First-principles data

Crystal & Symmetry & Theory & Result \\
\hline
YCo2Sn2 & P2_1/m & DFT-r2SCAN & largest on-site spin moment (sphere-integrated) 1.63 μ_B \\
K3NaRu2O8 & C2/c & DFT-r2SCAN & largest on-site spin moment (sphere-integrated) 0.79 μ_B; energy by which the best altermagnetic configuration is favored over the best non-altermagnetic one -6.5 meV per magnetic atom \\